Calculations on Ca3In2O6 (space group Pbam, #55) with DFT-r2SCAN yield a unit cell volume (Z = 4) of 583.0 Å³. With vdW-DF, we obtain for GeSi2C2 (space group R3m, #160) a cell volume (hexagonal axes) of 440.6 Å³ and a number of atoms in the cell of 30. Calculations on LiLa2FeO6 (space group R-3, #148) with r2SCANh (remark: not the ground state) yield a conventional cell volume (hexagonal axes) of 334.3 Å³ and a number of atoms in the cell of 30. With DFT-PBEsol, we obtain for LuPt5 (space group P6/mmm, #191) a cell volume V (Z = 1) of 105.2 Å³. With DFT-r2SCAN, we obtain for Ca6PtAg3 (space group P21/m, #11) a volume of the conventional unit cell of 586.0 Å³, a number of atoms in the cell of 20 and a volume per atom of 29.30 Å³. Calculations on AlTe (space group Fm-3m) with MS-PBEl yield a cell volume V of 196.6 Å³, a number of formula units Z of 4 and a volume per atom of 24.57 Å³. With r2SCAN+U, we obtain for AgMnO2 (space group I-42d) a unit-cell volume (16 atoms) of 200.2 Å³. Calculations on IrRh (space group Pmmm, #47) with DFT-PBE yield a unit cell volume (Z = 3) of 85.66 Å³ and a volume per atom of 14.28 Å³. With DFT-HSE06, we obtain for NbGe2 (space group Pnma) a unit-cell volume of 201.8 Å³ and a number of atoms in the cell of 12. With DFT-r2SCAN, we obtain for K3EuBi2S6 (space group C2/m, #12) a volume of the unit cell of 654.8 Å³ and a number of atoms in the cell of 24. Calculations on NaCuBr4 (space group P-1) with r2SCAN+rVV10 yield a unit cell volume (6 atoms) of 164.9 Å³. Calculations on AuZn (space group P213, #198) with vdW-DF-cx yield a unit cell volume (Z = 4) of 124.2 Å³.